Computed values

* PbZnCuAgSe₄ (I-4, no. 82): r²SCAN cell volume 407.4 Å³, number of formula units Z 2, volume per atom 25.46 Å³
* ZrSc₂Ge₂ (P4/mbm, no. 127): r²SCAN cell volume 199.3 Å³, number of formula units Z 2
* cadmium selenide (P6₃/mmc, no. 194): r²SCAN cell volume (Z = 2) 92.86 Å³, volume per atom 23.22 Å³
* SnSi₃O₈ (P3m1, no. 156): MACE-MPA-0 (machine-learned potential) cell volume (12 atoms) 237.2 Å³
* MnCu₃KS₄ (P-43m, no. 215): MACE-MPA-0 (machine-learned potential) cell volume 190.7 Å³, number of formula units Z 1
* ZnO (F-43m): PBE+D3(BJ) cell volume (Z = 4) 97.16 Å³, volume per atom 12.15 Å³
* trigonal Te (P3121): r²SCAN cell volume 108.3 Å³, number of atoms in the cell 3
* Sn₄Au₃InSr₂ (P-4m2, no. 115): PET-OMAD-S (machine-learned potential) cell volume 251.6 Å³, number of formula units Z 1
* BaLi₂SiTe₄ (I-42m, no. 121): HSE06+D3 cell volume (Z = 2) 467.2 Å³, volume per atom 29.20 Å³
* PbTl₄Te₃ (I4/mcm, no. 140): RPBE cell volume 1168 Å³, number of formula units Z 4
* AlGaInN₃ (P3m1, no. 156): GGA-PBE cell volume 76.58 Å³, number of formula units Z 1
* perovskite AlTi₃C: GGA-PBE cell volume (Z = 1) 72.99 Å³, volume per atom 14.60 Å³
* Ga₃TcN₂₀O₅₆ (I-4, no. 82): r²SCAN+rVV10 cell volume 1898 Å³, number of formula units Z 2
* In₂Ag₂Ba (Pnma, no. 62): r²SCAN cell volume (20 atoms) 536.8 Å³, volume per atom 26.84 Å³
* Pb₃Sn₃O₈ (Pm, no. 6): SevenNet-0 (machine-learned potential) (remark: doubtful: it relaxed to a cell whose proportions differ from the given one's by over 8%) cell volume (14 atoms) 244.7 Å³, volume per atom 17.48 Å³
* Ni₄SrSi (Cmmm, no. 65): r²SCAN cell volume 170.2 Å³, number of formula units Z 2